HSE06 predicts that half-Heusler TiPdSn (space group F-43m) has a theoretical band gap E<sub>g</sub> of 0.74 eV. HSE06 gives monoclinic Mg1 P4 (space group P2<sub>1</sub>/c) a theoretical band gap E<sub>g</sub> of 1.20 eV. PBEsol gives AlB2N3 (space group I-4m2) (+1% biaxial strain in the (100) plane, other dimensions held) a theoretical band gap E<sub>g</sub> of 2.93 eV. r2SCAN+rVV10 gives trigonal Al2 K2 O7 Sb2 (space group P-3m1) a theoretical band gap E<sub>g</sub> of 3.74 eV. optB88-vdW predicts that tetragonal Ge2 Mo1 Si2 W1 (space group P4/mmm) has a theoretical band gap E<sub>g</sub> of 0.00 eV. PBE predicts that orthorhombic Al4 As3 Sb1 (space group Amm2) has a theoretical band gap E<sub>g</sub> of 0.75 eV. HSE06 predicts that orthorhombic Ba2 Cu1 F6 (space group Cmce) has a theoretical band gap E<sub>g</sub> of 4.62 eV. HSE06 gives inverse spinel CuFe<sub>2</sub>O<sub>4</sub> (space group Imma) a theoretical band gap E<sub>g</sub> of 2.61 eV. HSE06@PBE predicts that the (100) surface of GaAlN2 (space group Pmn21) (7.9 Å film) has a theoretical band gap E<sub>g</sub> of 3.34 eV. r²SCAN gives orthorhombic Ni2 Pb1 Y5 (space group Pmmn) a theoretical band gap E<sub>g</sub> of 0.00 eV. PW91 gives cubic Nb (space group Im-3m) a theoretical band gap E<sub>g</sub> of 0.00 eV. In the lab, it shows a band gap of 0 eV (a metal, no gap). PBE0@PBE gives rhombohedral Ca1 Ge1 N2 (space group R-3m) a theoretical band gap E<sub>g</sub> of 2.56 eV.